We ran PBEsol on D022 titanium trialuminide in #139 and found that its intrinsic resistivity at 300 K is 9.9 μΩ cm. In the lab, TiAl3 (I4/mmm) shows a resistivity of 20 μΩ cm (film, approximate value).